Simulation summary

When the (010) face of orthorhombic Al5Co6Ge in Cmmm, #65 (film thickness 18.0 Å) is calculated with BEEF-vdW (remark: doubtful), the work function is 4.99 eV. We ran r2SCAN+rVV10 on the (001) face of tetragonal Ta5Te2 in I4/mmm, #139 (top layer Te, then Ta) and found that its work function is 3.84 eV. We ran r2SCAN meta-GGA on the (211) face of tetragonal Ti3Ge2 in P4/mbm, #127 and found that its work function is 4.07 eV. We ran r2SCAN meta-GGA on the (100) surface of Fe2NiPdN in P4/mmm (ending in FePd over FeNiN) and found that its work function is 4.61 eV. We ran DFT (PBEsol) on the (100) face of orthorhombic MgCaGe in Pnma, #62 (film thickness 7.4 Å) and found that its work function is 2.24 eV. We ran vdW-DF3-opt2 on the (110) surface of Zr8N3O2 in C2/m (5.5 Å film) and found that its work function is 3.50 eV. We ran r2SCAN meta-GGA on the (001) face of monoclinic Fe6Ge5 in C2/m, #12 (top layer Fe, then 2 Ge) and found that its work function is 4.20 eV. When the (101) face of tetragonal MoTi4N4 in I4/m, #87 (film thickness 10.7 Å) is calculated with r2SCAN meta-GGA, the work function is 2.97 eV. We ran r2SCAN meta-GGA on the (100) face of tetragonal GaNbZr in P4/nmm, #129 (film thickness 9.6 Å) and found that its work function is 3.72 eV. We ran r2SCAN meta-GGA on the (101) surface of Hf2NiRuSb2 in I-42d (ending in half a plane of HfSb over Ru, HfSb and Ni) and found that its work function is 3.84 eV. We ran HSE06 hybrid DFT on S substituting for Cl in a sheet of CaZnAsCl (1 in 8) (remark: doubtful) and found that its work function is 5.40 eV. When the (40-1) face of monoclinic Nb2CrSe4 in C2/m, #12 (top layer Se, then Nb) is calculated with r2SCAN meta-GGA, the work function is 5.14 eV. When the (100) face of half-Heusler titanium nickel tin (top layer TiSn, then Ni) is calculated with r2SCAN meta-GGA, the work function is 4.10 eV. We ran r2SCAN meta-GGA on the (110) face of NaTl-type ZnLi in Fd-3m, #227 (top layer ZnLi, then ZnLi) and found that its work function is 3.75 eV. When the (001) face of orthorhombic PdY2Si3 in Fmmm, #69 (top layer PdSi, then 2 Si) is calculated with r2SCAN meta-GGA, the work function is 4.94 eV. When the (102) face of monoclinic ReMoSi2 in P21, #4 is calculated with r2SCAN meta-GGA, the work function is 4.71 eV. We ran r2SCAN meta-GGA on the (010) face of orthorhombic IrRu7O16 in Immm, #71 (top layer 4 O, then Ru7IrO8) and found that its work function is 5.66 eV. When the (0001) face of trigonal VCr2MnTe6 in P-31m, #162 is calculated with r2SCAN meta-GGA, the work function is 4.32 eV. We ran r2SCAN meta-GGA on the (101) face of orthorhombic CuZrSi in Pnma, #62 and found that its work function is 3.46 eV. When the (11-20) surface of SnGe3C2 in P3m1 (5.4 Å film) is calculated with DFT (PBEsol), the work function is 4.56 eV. We ran r2SCAN meta-GGA on the (11-20) face of hexagonal Pd4NiSr in P-6m2, #187 and found that its work function is 3.90 eV. We ran r2SCAN meta-GGA on a film with its surfaces parallel to the (001) planes of Ru6Ti5As (thickness t ≈ 13 Å (ordered-cell indices), Hf substitution at the outermost Ti sites) and found that its work function is 4.42 eV. Measurements on LaNi5 (phase not stated) find a work function of 3.47 eV (1200 to 1450 K, thermionic, at maximum emission current, thermionic emission). We ran r2SCAN meta-GGA on the (11-20) face of CaCu5-type lanthanum pentanickel in P6/mmm, #191 and found that its work function is 3.74 eV. We ran r2SCAN meta-GGA on the (10-10) face of hexagonal Ga4YLi in P-6m2, #187 (top layer LiY, then 2 Ga) and found that its work function is 2.64 eV.